DFT results

With r2SCAN+rVV10, we obtain for tetragonal Tl₅Te₂Cl [I4/mcm] a magnetic moment per formula unit of 0.00 μB.
With r2SCAN+rVV10, we obtain for triclinic CsSnSe₃ [P1̄] a magnetic moment per formula unit of 0.00 μB.
Calculations on tetragonal MnSnNi₆ [P4/mmm] with r²SCAN (remark: another spin order may be lower) yield a magnetic moment per formula unit of 5.82 μB.
Calculations on monoclinic Ir₈SiAs₂₃ [Pm] with r²SCAN yield a magnetic moment per formula unit of 0.00 μB.
With PBEsol, we obtain for Co4GeSi [Pmn21] a magnetic moment per formula unit of 1.22 μB.
Calculations on tetragonal MnZn₆CoN₂ [I4/mmm] with TM (remark: doubtful; another spin order may be lower) yield a magnetic moment per formula unit of 1.38 μB.
Calculations on MoVP2F2 [P-6m2] with rev-vdW-DF2 (remark: another spin order may be lower) yield a magnetic moment per formula unit of 0.65 μB.
With r²SCAN, we obtain for orthorhombic Zr₅Al₃C₂ [Pmma] a magnetic moment per formula unit of 0.00 μB.
With r2SCAN+U, we obtain for triclinic CsNiO₂ [P1] a magnetic moment per formula unit of 0.2 μB.
With PBEsol, we obtain for rhombohedral YNiMnZn [R3m] (remark: another spin order may be lower) a magnetic moment per formula unit of 3.10 μB.
Calculations on cubic Ag₂Te [Fd3̄m] with r2SCAN+rVV10 yield a magnetic moment per formula unit of 0.00 μB.
With r²SCAN, we obtain for tetragonal Ru₂Co₈In₅Ga [I4/mmm] (remark: another spin order may be lower) a magnetic moment per formula unit of 12.16 μB.
With r²SCAN, we obtain for orthorhombic La₃MnSi₂ [Pnma] a magnetic moment per formula unit of 2.18 μB.
With r2SCAN+rVV10, we obtain for tetragonal SrCrP [P4/nmm] a magnetic moment per formula unit of 0.00 μB.
Calculations on rhombohedral HeNiO₂ [R3̄m] with r2SCAN+rVV10 yield a magnetic moment per formula unit of 0.00 μB.
With r²SCAN, we obtain for monoclinic Rb₂Zn₃O₄ [C2/c] a magnetic moment per formula unit of 0.00 μB.
With OFR2, we obtain for orthorhombic Pd₆CoAl₂ [Fmmm] (remark: another spin order may be lower) a magnetic moment per formula unit of 2.47 μB.
Calculations on hexagonal Sc₄AsTe₃ [P6₃/mmc] with r²SCAN yield a magnetic moment per formula unit of 0.00 μB.
With r²SCAN, we obtain for monoclinic PbCrTeO₆ [C2] a magnetic moment per formula unit of 0.00 μB.
Calculations on RbCrP2O5S2 [C2] with r²SCAN yield a magnetic moment per formula unit of 3.00 μB.
Calculations on monoclinic ZnAlNOF₆ [C2/m] with r2SCAN+rVV10 yield a magnetic moment per formula unit of 0.00 μB.
Calculations on FeAl2I8 [C2/m] with r2SCAN+U+rVV10 yield a magnetic moment per formula unit of 0.00 μB.
With r²SCAN, we obtain for TlBa6In2Ta3O18 [I4/m] a magnetic moment per formula unit of 0.00 μB.
Calculations on cubic K₂Au [Fd3̄m] with PBE yield a magnetic moment per formula unit of 0.00 μB.